LiSnF3 (R3m, no. 160) by r²SCAN with spin-orbit coupling → overall share of the conduction edge's spins on one axis in r2SCAN 41 %, valley splitting of the valence edge in r2SCAN 0.000 meV